{"formula": "Hf1 Mn2 V1", "sg": "Fm-3m", "xc": "PBE", "total magnetic moment [μB per formula unit]": 0.47}
{"formula": "Ir1 Ti1 Zr1", "sg": "Imma", "xc": "r2SCAN", "total magnetic moment [μB per formula unit]": 0.00}
{"formula": "Br6 Cu2 Fe1", "sg": "C2/c", "xc": "r2SCAN+U+rVV10", "total magnetic moment [μB per formula unit]": 1.00}
{"formula": "Ga1 H1 O2", "sg": "I41md", "xc": "r2SCAN", "total magnetic moment [μB per formula unit]": 0.00}
{"formula": "Ga1 Li5 Sn2", "sg": "I-42d", "xc": "r2SCAN", "total magnetic moment [μB per formula unit]": 0.00}
{"formula": "Gd1 P1 Pt3", "sg": "P4/nmm", "xc": "r2SCAN", "remark": "the magnetic order is undecided", "total magnetic moment [μB per formula unit]": 0.00}
{"formula": "Bi1 Fe1 O3", "sg": "Pm", "xc": "r2SCAN+U", "total magnetic moment [μB per formula unit]": 0.00}
{"formula": "Fe4 Pd1", "sg": "Fmmm", "xc": "PBEsol", "total magnetic moment [μB per formula unit]": 10.07}
{"formula": "Hf3 N4 Sc1", "sg": "C2/m", "xc": "r2SCAN", "total magnetic moment [μB per formula unit]": 0.00}
{"formula": "In4 Zr5", "sg": "I4/mmm", "xc": "PBEsol", "total magnetic moment [μB per formula unit]": 0.00}
{"formula": "Ni6 Sn1 Zn1", "sg": "P-6m2", "xc": "optB88-vdW", "remark": "other calculations of this phase find no net moment", "total magnetic moment [μB per formula unit]": 0.96}
{"formula": "NaLi2RuF6", "sg": "R3", "xc": "r2SCAN", "total magnetic moment [μB per formula unit]": 1.0}
{"formula": "Ta2WOs", "sg": "Fm-3m", "xc": "r2SCAN", "total magnetic moment [μB per formula unit]": 0.00}
{"formula": "Dy3 Ga1 Se2", "sg": "Immm", "xc": "r2SCAN", "remark": "4f moments left out", "total magnetic moment [μB per formula unit]": 0.00}
{"formula": "Ba2 Cu1 O3", "sg": "Immm", "xc": "r2SCAN+rVV10", "total magnetic moment [μB per formula unit]": 0.00}
{"formula": "Ca1 Mn4 O12 Zn3", "sg": "Im-3", "xc": "PBE+U", "remark": "other calculations of this phase find no net moment", "total magnetic moment [μB per formula unit]": 12.0}